Calculated properties

| Crystal | Theory | Remark | Theoretical slab band gap [eV] |
|---|---|---|---|
| amorphous SiO2/largely crystalline HfO2 with a mixed oxide layer of 50% Ce and 50% Yb at 3.6×10¹⁴ cations/cm² | r²SCAN with HSE06's opening | a learned potential made the glass; this method failed its lab check; 4f levels left out | 2.790 |
| amorphous SiO2/predominantly crystalline HfO2 with an oxide layer of 75% barium and 25% titanium | r²SCAN with HSE06's opening | a learned potential made the glass | 4.473 |